Simulation summary

Compound, Symmetry, Theory, Result
Ga5AlP6, #25, GFN1-xTB (tight binding), unit cell volume 267.8 Å³; number of formula units Z 1; volume per atom 22.31 Å³
Ti5Sn3O16, #115, r²SCAN+U, volume of the conventional unit cell (Z = 1) 294.7 Å³
HfTiAuN, #63, PET-MAD-S 1.6 (machine-learned potential), unit cell volume 228.7 Å³; number of formula units Z 4
ZrPdAl2, #63, PBEsol, unit-cell volume 268.7 Å³; number of formula units Z 4; volume per atom 16.79 Å³
LiMoN2, #160, r2SCAN, "cell volume V (hexagonal axes, Z = 3) 115.4 Å³; volume per atom 9.620 Å³"
Na2PdI6, #148, PET-MAD-S 1.6+D3(BJ) (machine-learned potential), unit cell volume (hexagonal axes) 908.7 Å³; number of formula units Z 3
InGaAlSb3, P63mc, PBEsol, unit cell volume 369.1 Å³; number of formula units Z 2
C5H4F2OS2, #15, SevenNet-0+D3(BJ) (machine-learned potential), cell volume V 690.6 Å³; number of formula units Z 4
Pb5STeSe3, #44, GFN1-xTB (tight binding), cell volume (20 atoms) 528.6 Å³
V6TeSe, #148, PBEsol, conventional cell volume (hexagonal axes) 324.2 Å³; number of formula units Z 3; volume per atom 13.51 Å³
C22H12Cl2N2O, #2, r²SCAN+rVV10, unit cell volume 851.8 Å³; number of atoms in the cell 78
Bi2STeI2, P3m1, optB88-vdW, volume of the unit cell (6 atoms) 216.7 Å³; volume per atom 36.11 Å³